Calculated properties

Zr3N2S in P63/mmc, #194 was studied in r2SCAN, where its magnitude of e²qQ/h at the S site equals 7.60 MHz and its highest NQR transition frequency for S equals 3.80 MHz.